PtN2 (Pa-3), -0.75% uniaxial strain along [001]; DFT-r2SCAN; cell volume per atom: 9 Å^3/atom
MnAu6Ag2 (C2/m, No. 12), (100) plane strained biaxially by +1.2%; DFT-r2SCAN; cell volume per atom: 17 Å^3/atom